DFT results

CaV2TeO8 (C2/m)
functional: DFT (r2SCAN)
electrons per atom (filled shells, O 2p): 4.9
band centre from the valence band top (filled shells, O 2p): -3.39 eV

CsAg2AlF6 (R-3, #148)
functional: DFT (r2SCAN)
electrons per atom (filled shells, F 2p): 5.7
band centre from the valence band top (filled shells, F 2p): -3.38 eV

Cr3MnIr12 (P4/mmm, #123)
functional: DFT (r2SCAN)
electrons per atom (filled shells, Cr 3d): 5.0
band centre from the Fermi level (filled shells, Cr 3d): -2.50 eV
electrons per atom (filled shells, Mn 3d): 5.6
band centre from the Fermi level (filled shells, Mn 3d): -3.07 eV
electrons per atom (filled shells, Ir 5d): 7.8
band centre from the Fermi level (filled shells, Ir 5d): -3.72 eV

Ta3V2Ga3 (P63/mcm, #193)
functional: DFT (r2SCAN)
electrons per atom (filled shells, Ta 5d): 4.0
band centre from the Fermi level (filled shells, Ta 5d): -2.19 eV
electrons per atom (filled shells, V 3d): 3.9
band centre from the Fermi level (filled shells, V 3d): -1.62 eV
electrons per atom (filled shells, Ga 4s): 1.1
band centre from the Fermi level (filled shells, Ga 4s): -7.22 eV

RbUTaS6 (P312, #149)
functional: r²SCAN+rVV10
electrons per atom (filled shells, S 3p): 4.4
band centre from the valence band top (filled shells, S 3p): -1.85 eV

AuSnF (C2, #5)
functional: DFT (r2SCAN)
electrons per atom (filled shells, F 2p): 5.6
band centre from the Fermi level (filled shells, F 2p): -5.98 eV

Mn3Ta2Se8 (Pbam)
functional: DFT (r2SCAN)
electrons per atom (filled shells, Mn 3d): 5.4
band centre from the Fermi level (filled shells, Mn 3d): -2.91 eV
electrons per atom (filled shells, Ta 5d): 3.9
electrons per atom (filled shells, Se 4p): 4.5
band centre from the Fermi level (filled shells, Se 4p): -3.11 eV

Tm4Ni2InGe4 (C2/m)
functional: DFT (r2SCAN)
electrons per atom (filled shells, In 5p): 2.1
band centre from the Fermi level (filled shells, In 5p): -3.24 eV
electrons per atom (filled shells, Ge 4s): 1.3
band centre from the Fermi level (filled shells, Ge 4s): -9.12 eV
electrons per atom (filled shells, Ge 4p): 3.1
band centre from the Fermi level (filled shells, Ge 4p): -3.14 eV

Rb2Y4Cu4S9 (C2/m, #12)
functional: DFT (r2SCAN)
electrons per atom (filled shells, Rb 4p): 6.0
band centre from the valence band top (filled shells, Rb 4p): -10.84 eV
electrons per atom (filled shells, Y 4d): 1.9
electrons per atom (filled shells, Cu 3d): 9.7
band centre from the valence band top (filled shells, Cu 3d): -1.84 eV
electrons per atom (filled shells, S 3p): 4.9

Li4MgTeO6 (C2, #5)
functional: DFT (r2SCAN)
electrons per atom (filled shells, Te 5s): 0.7
band centre from the valence band top (filled shells, Te 5s): -8.60 eV
electrons per atom (filled shells, Te 5p): 1.3
band centre from the valence band top (filled shells, Te 5p): -4.77 eV
electrons per atom (filled shells, O 2p): 5.2
band centre from the valence band top (filled shells, O 2p): -1.84 eV

RbCu3S2 (C2/m, #12)
functional: DFT (r2SCAN)
electrons per atom (filled shells, Rb 4p): 6.0
band centre from the valence band top (filled shells, Rb 4p): -12.10 eV
electrons per atom (filled shells, Cu 3d): 9.8
band centre from the valence band top (filled shells, Cu 3d): -2.59 eV
electrons per atom (filled shells, S 3p): 5.1
band centre from the valence band top (filled shells, S 3p): -4.19 eV

Ag2AuPS4 (Fmm2, #42)
functional: DFT (r2SCAN)
electrons per atom (filled shells, Ag 4d): 9.8
band centre from the valence band top (filled shells, Ag 4d): -3.30 eV
electrons per atom (filled shells, Au 5d): 9.6
band centre from the valence band top (filled shells, Au 5d): -3.19 eV
electrons per atom (filled shells, P 3p): 2.8
electrons per atom (filled shells, S 3p): 4.7

KCu2InCl6 (R-3)
functional: r²SCAN+rVV10
electrons per atom (filled shells, In 5p): 1.4
electrons per atom (filled shells, Cl 3p): 5.5
band centre from the valence band top (filled shells, Cl 3p): -3.84 eV

BaInSn2 (Pnma, #62)
functional: DFT (r2SCAN)
electrons per atom (filled shells, Sn 5s): 1.5
band centre from the Fermi level (filled shells, Sn 5s): -7.49 eV
electrons per atom (filled shells, Sn 5p): 2.9
band centre from the Fermi level (filled shells, Sn 5p): -2.83 eV

Na2Cu(AsO4)(CO3) (P21/m, #11)
functional: DFT (r2SCAN)
electrons per atom (filled shells, Cu 3d): 9.0
band centre from the valence band top (filled shells, Cu 3d): -2.91 eV
electrons per atom (filled shells, C 2p): 1.3
band centre from the valence band top (filled shells, C 2p): -5.78 eV
electrons per atom (filled shells, As 4s): 0.5
band centre from the valence band top (filled shells, As 4s): -8.48 eV

YPtAu (I4mm, #107)
functional: DFT (r2SCAN)
electrons per atom (filled shells, Y 4d): 2.1
band centre from the Fermi level (filled shells, Y 4d): -2.82 eV
electrons per atom (filled shells, Pt 5d): 9.1
band centre from the Fermi level (filled shells, Pt 5d): -2.56 eV
electrons per atom (filled shells, Au 5d): 9.6
band centre from the Fermi level (filled shells, Au 5d): -4.57 eV

Ag2CuMnO4 (P2/m, #10)
functional: r²SCAN+U
electrons per atom (filled shells, Ag 4d): 9.7
band centre from the valence band top (filled shells, Ag 4d): -4.19 eV
electrons per atom (filled shells, Cu 3d): 9.2
band centre from the valence band top (filled shells, Cu 3d): -4.26 eV
electrons per atom (filled shells, Mn 3d): 4.8
band centre from the valence band top (filled shells, Mn 3d): -5.23 eV

MnNi3Al2 (P-3m1, #164)
functional: DFT (r2SCAN)
electrons per atom (filled shells, Mn 3d): 5.6
band centre from the Fermi level (filled shells, Mn 3d): -3.01 eV
electrons per atom (filled shells, Ni 3d): 8.9
band centre from the Fermi level (filled shells, Ni 3d): -2.47 eV
electrons per atom (filled shells, Al 3p): 2.6
band centre from the Fermi level (filled shells, Al 3p): -4.25 eV

Ba5Bi3O11 (Amm2, #38)
functional: DFT (r2SCAN)
electrons per atom (filled shells, Ba 5p): 5.9
band centre from the Fermi level (filled shells, Ba 5p): -13.09 eV
electrons per atom (filled shells, Bi 6s): 1.4
band centre from the Fermi level (filled shells, Bi 6s): -9.39 eV
electrons per atom (filled shells, Bi 6p): 1.2
band centre from the Fermi level (filled shells, Bi 6p): -5.13 eV

WPt5Cu2 (I4/mmm, #139)
functional: DFT (r2SCAN)
electrons per atom (filled shells, W 5d): 4.8
band centre from the Fermi level (filled shells, W 5d): -4.00 eV
electrons per atom (filled shells, Pt 5d): 9.0
band centre from the Fermi level (filled shells, Pt 5d): -3.91 eV
electrons per atom (filled shells, Cu 3d): 9.7
band centre from the Fermi level (filled shells, Cu 3d): -2.48 eV

MgCu3 (I4/mmm, #139)
functional: DFT (r2SCAN)
electrons per atom (filled shells, Cu 3d): 9.8
band centre from the Fermi level (filled shells, Cu 3d): -3.13 eV

NaTbIn2Cl6 (P21/c, #14)
functional: r²SCAN+rVV10
electrons per atom (filled shells, Tb 5d): 1.7
electrons per atom (filled shells, In 5s): 2.0
band centre from the valence band top (filled shells, In 5s): -1.73 eV
electrons per atom (filled shells, In 5p): 0.7
electrons per atom (filled shells, Cl 3p): 5.5
band centre from the valence band top (filled shells, Cl 3p): -2.52 eV

C6H14O6 (P21, #4)
functional: r²SCAN+rVV10
electrons per atom (filled shells, C 2p): 2.6
band centre from the valence band top (filled shells, C 2p): -5.10 eV
electrons per atom (filled shells, H 1s): 0.6
band centre from the valence band top (filled shells, H 1s): -5.36 eV
electrons per atom (filled shells, O 2p): 4.8
band centre from the valence band top (filled shells, O 2p): -3.64 eV

Nb2AlSb3 (P-4m2, #115)
functional: DFT (r2SCAN)
electrons per atom (filled shells, Nb 4d): 4.6
band centre from the Fermi level (filled shells, Nb 4d): -2.44 eV
electrons per atom (filled shells, Al 3p): 2.1
electrons per atom (filled shells, Sb 5s): 1.5
band centre from the Fermi level (filled shells, Sb 5s): -10.11 eV
electrons per atom (filled shells, Sb 5p): 3.3

Sr2Pt2Ag (C2/c, #15)
functional: DFT (r2SCAN)
electrons per atom (filled shells, Pt 5d): 9.4
band centre from the Fermi level (filled shells, Pt 5d): -2.71 eV
electrons per atom (filled shells, Ag 4d): 9.9
band centre from the Fermi level (filled shells, Ag 4d): -4.82 eV

Ag2TiGeO5 (Cmc21)
functional: DFT (r2SCAN)
electrons per atom (filled shells, Ag 4d): 9.9
band centre from the valence band top (filled shells, Ag 4d): -1.95 eV
electrons per atom (filled shells, Ti 3d): 2.0
band centre from the valence band top (filled shells, Ti 3d): -3.89 eV
electrons per atom (filled shells, Ge 4s): 0.6
band centre from the valence band top (filled shells, Ge 4s): -8.22 eV

C8H8Br2N2O3 (Cc, #9)
functional: r²SCAN+rVV10
electrons per atom (filled shells, C 2p): 2.6
band centre from the valence band top (filled shells, C 2p): -4.71 eV
electrons per atom (filled shells, H 1s): 0.7
band centre from the valence band top (filled shells, H 1s): -5.27 eV
electrons per atom (filled shells, O 2p): 4.5
band centre from the valence band top (filled shells, O 2p): -3.55 eV

BaMgGeSe4 (P21/m, #11)
functional: r²SCAN+rVV10
electrons per atom (filled shells, Ba 5p): 6.0
band centre from the valence band top (filled shells, Ba 5p): -13.14 eV
electrons per atom (filled shells, Ge 4s): 1.3
band centre from the valence band top (filled shells, Ge 4s): -9.90 eV
electrons per atom (filled shells, Ge 4p): 2.3
electrons per atom (filled shells, Se 4p): 4.9

Ca2Rh3 (Cmce, #64)
functional: DFT (r2SCAN)
electrons per atom (filled shells, Rh 4d): 8.5
band centre from the Fermi level (filled shells, Rh 4d): -2.22 eV

ScMnGa5 (P4/mmm)
functional: DFT (r2SCAN)
electrons per atom (filled shells, Sc 3d): 2.1
band centre from the Fermi level (filled shells, Sc 3d): -2.32 eV
electrons per atom (filled shells, Mn 3d): 5.8
band centre from the Fermi level (filled shells, Mn 3d): -2.40 eV
electrons per atom (filled shells, Ga 4s): 1.1
band centre from the Fermi level (filled shells, Ga 4s): -6.55 eV

Ca5Ge2N6 (C2/c, #15)
functional: DFT (r2SCAN)
electrons per atom (filled shells, Ge 4s): 1.0
band centre from the valence band top (filled shells, Ge 4s): -10.21 eV
electrons per atom (filled shells, Ge 4p): 1.2
band centre from the valence band top (filled shells, Ge 4p): -3.46 eV
electrons per atom (filled shells, N 2p): 4.6
band centre from the valence band top (filled shells, N 2p): -1.71 eV

La2Cu2Ga3 (C2/m, #12)
functional: DFT (r2SCAN)
electrons per atom (filled shells, Ga 4s): 1.1
band centre from the Fermi level (filled shells, Ga 4s): -6.45 eV
electrons per atom (filled shells, Ga 4p): 2.3
band centre from the Fermi level (filled shells, Ga 4p): -2.64 eV